First-principles data

- CoPd6Zn in P4/mmm, tetragonal: r²SCAN electric field gradient Vzz at Co -3.54 ×10²¹ V/m², η of the EFG at Co 0.00, Co quadrupolar coupling magnitude 36.0 MHz, highest Co NQR frequency 7.71 MHz, electric field gradient Vzz at Zn 0.35 ×10²¹ V/m², η of the EFG at Zn 0.00
- RbTlZn2Cl6 in C2/c, monoclinic: r2SCAN+rVV10 electric field gradient Vzz at Zn -5.26 ×10²¹ V/m², η of the EFG at Zn 0.40, Zn quadrupolar coupling magnitude 15.5 MHz, highest Zn NQR frequency 4.52 MHz
- RaMnF6 in R-3m: r2SCAN+U electric field gradient Vzz at Ra 2.39 ×10²¹ V/m², η of the EFG at Ra 0.00, electric field gradient Vzz at Mn -0.35 ×10²¹ V/m², η of the EFG at Mn 0.00, Mn quadrupolar coupling magnitude 2.76 MHz, highest Mn NQR frequency 0.827 MHz
- Y5AgSi2 in I4/mcm, tetragonal: r²SCAN electric field gradient Vzz at Ag -6.06 ×10²¹ V/m², η of the EFG at Ag 0.00, electric field gradient Vzz at Si 2.77 ×10²¹ V/m², η of the EFG at Si 0.48
- IrPd3Ge2 in Ibam, orthorhombic: r²SCAN electric field gradient Vzz at Ge -8.91 ×10²¹ V/m², η of the EFG at Ge 0.54, Ge quadrupolar coupling magnitude 42.2 MHz, highest Ge NQR frequency 6.87 MHz
- Hf3Fe2Ir in P4/mmm: r²SCAN electric field gradient Vzz at Fe 1.42 ×10²¹ V/m², η of the EFG at Fe 0.00
- MgNi2O4 in Pbcm, orthorhombic: r2SCAN+U electric field gradient Vzz at Mg 2.00 ×10²¹ V/m², η of the EFG at Mg 0.44, Mg quadrupolar coupling magnitude 9.61 MHz, highest Mg NQR frequency 2.78 MHz, electric field gradient Vzz at Ni -1.79 ×10²¹ V/m², η of the EFG at Ni 0.52
- Sr2Zn3In4Ga in P-4m2, tetragonal: r²SCAN electric field gradient Vzz at Sr 2.24 ×10²¹ V/m², η of the EFG at Sr 0.51, Sr quadrupolar coupling magnitude 16.5 MHz, highest Sr NQR frequency 2.70 MHz, electric field gradient Vzz at Ga -4.41 ×10²¹ V/m², η of the EFG at Ga 0.00
- elpasolite Cs2KScCl6 in Fm-3m: r2SCAN+rVV10 electric field gradient Vzz at Cs 0.00 ×10²¹ V/m², electric field gradient Vzz at K 0.00 ×10²¹ V/m², electric field gradient Vzz at Sc 0.00 ×10²¹ V/m², electric field gradient Vzz at Cl 4.22 ×10²¹ V/m², η of the EFG at Cl 0.00, Cl quadrupolar coupling magnitude 8.34 MHz
- Mg2Zn4Ga3 in P-1: r²SCAN electric field gradient Vzz at Mg -0.50 ×10²¹ V/m², η of the EFG at Mg 0.62, Mg quadrupolar coupling magnitude 2.39 MHz, highest Mg NQR frequency 0.673 MHz
- Mg4MnSe5 in I-4, tetragonal: r2SCAN+rVV10 electric field gradient Vzz at Mg 0.035 ×10²¹ V/m², η of the EFG at Mg 0.88, Mg quadrupolar coupling magnitude 0.167 MHz, highest Mg NQR frequency 0.045 MHz, electric field gradient Vzz at Mn 0.028 ×10²¹ V/m², η of the EFG at Mn 0.01
- CsK2Cu3P2 in R-3m, rhombohedral: r2SCAN+rVV10 electric field gradient Vzz at Cs -6.76 ×10²¹ V/m², η of the EFG at Cs 0.00, Cs quadrupolar coupling magnitude 0.561 MHz, highest Cs NQR frequency 0.120 MHz, electric field gradient Vzz at K 0.95 ×10²¹ V/m², η of the EFG at K 0.00
- C2H6Br3InSe in Pnma, orthorhombic: r2SCAN+rVV10 electric field gradient Vzz at Se -29.5 ×10²¹ V/m², η of the EFG at Se 0.69
- Ti2AgC in P63/mmc: r²SCAN electric field gradient Vzz at Ti 2.34 ×10²¹ V/m², η of the EFG at Ti 0.00, Ti quadrupolar coupling magnitude 14.0 MHz, highest Ti NQR frequency 2.99 MHz, electric field gradient Vzz at Ag -6.52 ×10²¹ V/m², η of the EFG at Ag 0.00
- Pa6C5H in C2/m, monoclinic: r²SCAN electric field gradient Vzz at H -0.02 ×10²¹ V/m²
- HoOs2Si2 in I4/mmm: r²SCAN electric field gradient Vzz at Si 1.48 ×10²¹ V/m², η of the EFG at Si 0.00
- Y2AuAl6Si4 in R-3m, rhombohedral: r²SCAN electric field gradient Vzz at Y -0.10 ×10²¹ V/m², η of the EFG at Y 0.00
- YGaTeO6 in P-31c: r²SCAN electric field gradient Vzz at Y -3.58 ×10²¹ V/m², η of the EFG at Y 0.00, electric field gradient Vzz at Ga 1.86 ×10²¹ V/m², η of the EFG at Ga 0.00, Ga quadrupolar coupling magnitude 7.69 MHz, highest Ga NQR frequency 3.84 MHz
- NbMnCoPt in Pmmm, orthorhombic: r²SCAN electric field gradient Vzz at Nb 2.04 ×10²¹ V/m², Nb quadrupolar coupling magnitude 15.8 MHz, highest Nb NQR frequency 2.55 MHz, electric field gradient Vzz at Mn -1.32 ×10²¹ V/m²
- GdRuIrSi2 in I-4m2, tetragonal: r²SCAN electric field gradient Vzz at Gd -13.5 ×10²¹ V/m², η of the EFG at Gd 0.00, Gd quadrupolar coupling magnitude 414 MHz, highest Gd NQR frequency 207 MHz, η of the EFG at Ru 0.01
- Zr5Co in Cm: r²SCAN electric field gradient Vzz at Co 5.86 ×10²¹ V/m², η of the EFG at Co 0.25, Co quadrupolar coupling magnitude 59.5 MHz, highest Co NQR frequency 12.7 MHz
- Cu4Zn5 in I4/mmm, tetragonal: r²SCAN electric field gradient Vzz at Cu 0.85 ×10²¹ V/m², η of the EFG at Cu 0.85, Cu quadrupolar coupling magnitude 4.53 MHz, highest Cu NQR frequency 2.53 MHz
- CaIn4SnS8 in R3m, rhombohedral: r2SCAN+rVV10 electric field gradient Vzz at Ca -0.84 ×10²¹ V/m², η of the EFG at Ca 0.00, Ca quadrupolar coupling magnitude 0.826 MHz, highest Ca NQR frequency 0.177 MHz, electric field gradient Vzz at Sn -4.27 ×10²¹ V/m², η of the EFG at Sn 0.00
- Mg2Ga2Al3 in C2/m: r²SCAN electric field gradient Vzz at Mg -0.84 ×10²¹ V/m², η of the EFG at Mg 0.26, Mg quadrupolar coupling magnitude 4.03 MHz, highest Mg NQR frequency 1.19 MHz, electric field gradient Vzz at Ga 2.38 ×10²¹ V/m², η of the EFG at Ga 0.64
- TlNiS in P21/c: r2SCAN+rVV10 electric field gradient Vzz at Tl -24.7 ×10²¹ V/m², η of the EFG at Tl 0.46, electric field gradient Vzz at Ni -1.80 ×10²¹ V/m², η of the EFG at Ni 0.68, Ni quadrupolar coupling magnitude 7.06 MHz, highest Ni NQR frequency 3.79 MHz
- barium dititanate (BaTi2O5) in Pnma, orthorhombic: r²SCAN electric field gradient Vzz at Ba 9.88 ×10²¹ V/m², η of the EFG at Ba 0.04, Ba quadrupolar coupling magnitude 56.4 MHz, highest Ba NQR frequency 28.2 MHz
- Ni2Pd2SnSi in P4mm, tetragonal: r²SCAN electric field gradient Vzz at Ni 2.55 ×10²¹ V/m², η of the EFG at Ni 0.89, Ni quadrupolar coupling magnitude 10.0 MHz, highest Ni NQR frequency 5.62 MHz, electric field gradient Vzz at Sn -7.66 ×10²¹ V/m², η of the EFG at Sn 0.00
- CdZr4(PO4)6 in R-3: r²SCAN electric field gradient Vzz at Cd -7.96 ×10²¹ V/m², η of the EFG at Cd 0.00, electric field gradient Vzz at P -1.44 ×10²¹ V/m², η of the EFG at P 0.67
- CoTe2 in P-3m1: r2SCAN+rVV10 electric field gradient Vzz at Co 1.66 ×10²¹ V/m², η of the EFG at Co 0.00, Co quadrupolar coupling magnitude 16.8 MHz, highest Co NQR frequency 3.60 MHz, electric field gradient Vzz at Te 1.26 ×10²¹ V/m², η of the EFG at Te 0.00
- WFe5Al2 in I4/mmm: r²SCAN electric field gradient Vzz at W -2.66 ×10²¹ V/m², η of the EFG at W 0.13, electric field gradient Vzz at Al -0.91 ×10²¹ V/m², η of the EFG at Al 0.06, Al quadrupolar coupling magnitude 3.21 MHz, highest Al NQR frequency 0.963 MHz
- La4BiNSe2 in Cmcm, orthorhombic: r2SCAN+rVV10 electric field gradient Vzz at Bi 41.0 ×10²¹ V/m², η of the EFG at Bi 0.20, Bi quadrupolar coupling magnitude 419 MHz, highest Bi NQR frequency 69.5 MHz, electric field gradient Vzz at N 1.10 ×10²¹ V/m², η of the EFG at N 0.16
- La2PtAu3Ge4 in P-4m2: r²SCAN electric field gradient Vzz at La 2.31 ×10²¹ V/m², η of the EFG at La 0.69, La quadrupolar coupling magnitude 11.5 MHz, highest La NQR frequency 2.34 MHz